DFT results

Boltzmann equation in r2SCAN predicts that HfMoSb4 in Cm, no. 8 (remark: without scattering by electrons) has a ratio of κ_L in the most conductive direction to that in the least conductive at 300 K (Boltzmann transport, r²SCAN) of 1.15, a lowest directional κ_L at 300 K (r2SCAN, phonon BTE) of 6.84 W/mK, an average lattice thermal conductivity at 300 K from the Boltzmann transport equation with r2SCAN of 7.40 W/mK and an average lattice thermal conductivity at 300 K for a grain size of 20 nm (r2SCAN) of 2.6 W/mK. r2SCAN + SOC predicts that AlVF6 in R-3, no. 148 has a m_orb(V) for M ∥ c of -0.027 μ_B and a V orbital moment for magnetization along the a axis of -0.039 μ_B.